{"compound": "tetragonal Mn3Ga", "system": "under uniaxial strain of +2% in the [001] direction", "method": "WC", "D(E) averaged from about 0.2 eV below to about 0.2 eV above EF [states/eV per atom]": 0.749, "average electron speed at the Fermi level [10⁵ m/s]": 2.929, "near-EF spin polarization [%]": -57.15, "maximum local spin moment [μ_B]": 3.028, "measured": "unstrained Mn3Ga (D0_22, I4/mmm): ordered moment 3.29 μB (for Mn, 2b site, total magnitude, tilted 21 deg from c-axis, neutron diffraction)"}
{"compound": "MnIr3", "space_group": "Pm-3m", "method": "PBEsol+SOC", "D(E) averaged from about 0.2 eV below to about 0.2 eV above EF [states/eV per atom]": 0.911, "maximum local spin moment [μ_B]": 2.340, "maximum on-site orbital magnetic moment (absolute value) [μ_B]": 0.120}
{"compound": "V2Pt3", "space_group": "Immm", "system": "-1.5% isotropic strain within the (100) plane", "method": "AM05", "D(E) averaged from about 0.2 eV below to about 0.2 eV above EF [states/eV per atom]": 0.839}
{"compound": "V3W3RhGa", "space_group": "R3", "method": "LDA", "D(E) averaged from about 0.2 eV below to about 0.2 eV above EF [states/eV per atom]": 1.320}
{"compound": "Pd2P", "space_group": "Fm-3m", "method": "SG4", "D(E) averaged from about 0.2 eV below to about 0.2 eV above EF [states/eV per atom]": 0.686, "average electron speed at the Fermi level [10⁵ m/s]": 5.632, "VRH shear modulus G [GPa]": 42.51, "Hill Young's modulus EH [GPa]": 118.5, "second-order elastic constant C11 [GPa]": 238.2, "second-order elastic constant C12 [GPa]": 160.4}
{"compound": "RuB2 (ruthenium diboride)", "space_group": "Pmmn", "system": "-0.5% isotropic strain within the (010) plane", "method": "HSE12", "D(E) averaged from about 0.2 eV below to about 0.2 eV above EF [states/eV per atom]": 0.103}
{"compound": "RuPt2Au", "space_group": "P4/mmm", "method": "LAK", "D(E) averaged from about 0.2 eV below to about 0.2 eV above EF [states/eV per atom]": 1.072, "average electron speed at the Fermi level [10⁵ m/s]": 3.510}
{"compound": "PtVMoS6", "space_group": "Cm", "system": "same cell size and shape as PtVMoSe6", "method": "LDA", "D(E) averaged from about 0.2 eV below to about 0.2 eV above EF [states/eV per atom]": 0.460}
{"compound": "ZrTaNb2N4", "space_group": "P4mm", "method": "M06-SX", "D(E) averaged from about 0.2 eV below to about 0.2 eV above EF [states/eV per atom]": 0.298}
{"compound": "MoCuNi2", "space_group": "I4/mmm", "system": "same cell size and shape as MoPtNi2", "method": "TM", "D(E) averaged from about 0.2 eV below to about 0.2 eV above EF [states/eV per atom]": 1.024, "average electron speed at the Fermi level [10⁵ m/s]": 1.897, "near-EF spin polarization [%]": 11.88, "maximum local spin moment [μ_B]": 0.330}
{"compound": "MgCoIrSn", "space_group": "F-43m", "method": "HSE06", "D(E) averaged from about 0.2 eV below to about 0.2 eV above EF [states/eV per atom]": 0.331, "near-EF spin polarization [%]": -2.54, "maximum local spin moment [μ_B]": 1.749}
{"compound": "TaAu", "space_group": "P4/nmm", "system": "+2.4% uniaxial strain along [100], other dimensions held", "method": "MN12-L", "D(E) averaged from about 0.2 eV below to about 0.2 eV above EF [states/eV per atom]": 0.733, "average electron speed at the Fermi level [10⁵ m/s]": 5.369}
{"compound": "TaPdNi2", "space_group": "P4/mmm", "system": "same cell size and shape as TaFeNi2", "method": "WC", "D(E) averaged from about 0.2 eV below to about 0.2 eV above EF [states/eV per atom]": 1.514, "average electron speed at the Fermi level [10⁵ m/s]": 2.002, "maximum local spin moment [μ_B]": 0.001}
{"compound": "ε-titanium(II) oxide", "system": "+4.5% isotropic strain within the (0001) plane", "method": "HSE06", "D(E) averaged from about 0.2 eV below to about 0.2 eV above EF [states/eV per atom]": 0.087, "ΔE vs. the undeformed cell [meV/atom]": 58.31, "mean biaxial stress (tension positive) [GPa]": 19.30}
{"compound": "Hf4CrC2Te", "space_group": "P-6m2", "method": "r²SCAN", "D(E) averaged from about 0.2 eV below to about 0.2 eV above EF [states/eV per atom]": 0.353, "near-EF spin polarization [%]": 5.18, "maximum local spin moment [μ_B]": 3.529}
{"compound": "NbRh2Zn", "space_group": "I4/mmm", "system": "strained +3.6% in shear between [001] and [110]", "method": "r²SCAN", "D(E) averaged from about 0.2 eV below to about 0.2 eV above EF [states/eV per atom]": 0.355, "average electron speed at the Fermi level [10⁵ m/s]": 5.825, "ΔE vs. the undeformed cell [meV/atom]": 6.426, "shearing stress [GPa]": 3.888}